First-principles data

Q: What does MACE-MPA-0 (machine-learned potential) give for Cs2Ni2CoS4 (Fmmm) (remark: doubtful: it relaxed to a cell whose proportions differ from the given one's by over 8%)?
A: The unit cell volume (Z = 4) is 963.8 Å³.

Q: What does PBEsol give for wurtzite CdSe (P63mc)?
A: The unit cell volume is 113.7 Å³ and the number of atoms in the cell is 4.

Q: What does PET-OMat-S (machine-learned potential) give for In6N5P (P3m1)?
A: The unit cell volume (12 atoms) is 210.6 Å³.

Task: estimate the r²SCAN result for Sc4Sb2PSe (P2/m).
Answer: unit cell volume (Z = 1) 178.6 Å³

Q: What does LDA give for galena (PbS)?
A: The unit cell volume (8 atoms) is 199.8 Å³.

Q: What does HSE06 give for Ir4Bi3SbSe4 (R3)?
A: The unit cell volume (hexagonal axes, 36 atoms) is 741.8 Å³.

Task: estimate the r²SCAN result for VRhAl2 (P4/mmm).
Answer: unit cell volume (4 atoms) 56.12 Å³

Task: estimate the r²SCAN result for ZrSiB (Cmcm).
Answer: unit cell volume (Z = 4) 170.4 Å³